First-principles data

| Formula | Symmetry | Case | Theory | Remark | Result | experiment |
|---|---|---|---|---|---|---|
| amorphous Ge2Sb2Te5 | - | - | r²SCAN+rVV10 | a learned potential made the glass | specific mass 5.69 g/cm3 | - |
| La2MnRh3Sn4 | P-4m2 | - | DFT-r2SCAN | - | volumetric mass density 8.31 g/cm3 | - |
| W₂Ge | I4/mcm | - | DFT-r2SCAN | - | volumetric mass density 15.97 g/cm3; E_compound − E_competing phases 340 meV/atom; cohesion energy 6.27 eV per atom; Fermi-level density of states 0.72 per eV per atom | - |
| ZnAgCoMoVSi | P1 | - | DFT-r2SCAN | - | volumetric mass density 8.44 g/cm3; E_compound − E_competing phases 94 meV/atom; cohesion energy 4.24 eV per atom; Fermi-level density of states 0.49 per eV per atom | - |
| InTi₂N | P4/nmm | - | DFT-r2SCAN | - | volumetric mass density 6.30 g/cm3; E_compound − E_competing phases 150 meV/atom; cohesion energy 5.19 eV per atom; Fermi-level density of states 0.43 per eV per atom | InTi2N (hexagonal, P63/mmc): density = 6.54 g/cm³ (X-ray density) |
| ZnRh₃W₂ | P4/mmm | - | DFT-r2SCAN | - | volumetric mass density 14.45 g/cm3; average distance from each atom to its closest neighbor 2.671 angstrom; a-axis lattice constant 2.781 angstrom; cell parameter along the c axis 11.02 angstrom; mean distance between the rhodium site and the 12 closest atoms 2.721 angstrom | - |
| amorphous La53Ti47 oxide | - | - | r²SCAN+rVV10 | a learned potential made the glass | specific mass 5.31 g/cm3 | - |
| Co2GaAl | Fm-3m | - | DFT-r2SCAN | - | volumetric mass density 7.75 g/cm3; E_compound − E_competing phases 2 meV/atom; cohesion energy 4.32 eV per atom; Fermi-level density of states 0.21 per eV per atom | - |
| BiAu₂AgBa₄ | R3m | R3m configuration, 50% heteroatomic pairs | DFT-r2SCAN | - | volumetric mass density 7.537 g/cm3; average distance from each atom to its closest neighbor 3.461 angstrom | - |
| amorphous Zr87Ti13 oxide | - | - | r²SCAN+rVV10 | a learned potential made the glass | gravimetric density 5.375 g/cm3; Young's modulus E 143.245 GPa; mean cation coordination number 6.530; bond length (mean) 2.117 angstrom; per-atom formation energy -3.613 eV per atom | - |
| Sc2BiS | R-3m | - | DFT-r2SCAN | - | volumetric mass density 6.26 g/cm3; E_compound − E_competing phases 94 meV/atom; cohesion energy 4.72 eV per atom; Fermi-level density of states 0.52 per eV per atom | - |
| AlPdNbTi | P4mm | - | DFT-r2SCAN | - | volumetric mass density 7.10 g/cm3 | - |
| Zn₂Au₆Mg | P3̄m1 | - | DFT-r2SCAN | elastically unstable | volumetric mass density 14.8 g/cm3 | - |
| Ba₂AsBr | R3̄m | - | DFT-r2SCAN | - | volumetric mass density 4.57 g/cm3; E_compound − E_competing phases -59 meV/atom; cohesion energy 3.96 eV per atom | - |
| AlHfVO6 | P21/m | - | DFT-r2SCAN | - | volumetric mass density 5.90 g/cm3; E_compound − E_competing phases 81 meV/atom; cohesion energy 6.61 eV per atom | - |
| Zr₂Hf₂C | P4/mmm | superlattice period 3 + 3 | DFT-r2SCAN | - | volumetric mass density 9.474 g/cm3; average distance from each atom to its closest neighbor 2.472 angstrom; a-axis lattice constant 4.607 angstrom; cell parameter along the c axis 13.66 angstrom; average distance between Zr and its 2 nearest neighbours 2.465 angstrom; average distance between Hf and its 2 nearest neighbours 2.587 angstrom | - |
| ZrHf₂N₂ | R3̄m | - | DFT-r2SCAN | - | volumetric mass density 11.24 g/cm3; E_compound − E_competing phases -3 meV/atom; cohesion energy 7.21 eV per atom; Fermi-level density of states 0.27 per eV per atom | - |
| Ru₂Hg₂O₇ pyrochlore | - | - | DFT-r2SCAN | - | volumetric mass density 8.89 g/cm3; E_compound − E_competing phases -59 meV/atom; cohesion energy 3.90 eV per atom | - |
| VNb₂B₆ | P6/mmm | - | DFT-r2SCAN | - | volumetric mass density 6.36 g/cm3; E_compound − E_competing phases 14 meV/atom; cohesion energy 6.83 eV per atom; Fermi-level density of states 0.35 per eV per atom | - |
| CaGeTe₂ | R3̄m | - | r²SCAN+rVV10 | - | volumetric mass density 5.19 g/cm3; E_compound − E_competing phases 101 meV/atom; cohesion energy 3.72 eV per atom | - |
| Hf2N2Te | Immm | - | DFT-r2SCAN | - | volumetric mass density 8.90 g/cm3; E_compound − E_competing phases -34 meV/atom; cohesion energy 6.56 eV per atom | - |
| La3Ni2Rh2Ge4 | Immm | - | DFT-r2SCAN | - | volumetric mass density 7.80 g/cm3 | - |
| Ga₃Cr₂Si | Cmcm | - | DFT-r2SCAN | - | volumetric mass density 6.05 g/cm3; E_compound − E_competing phases 80 meV/atom; cohesion energy 3.43 eV per atom; Fermi-level density of states 0.36 per eV per atom | - |
| O₂Al₂F₇ | P1̄ | - | r²SCAN+rVV10 | - | volumetric mass density 3.00 g/cm3; cohesion energy 4.62 eV per atom | - |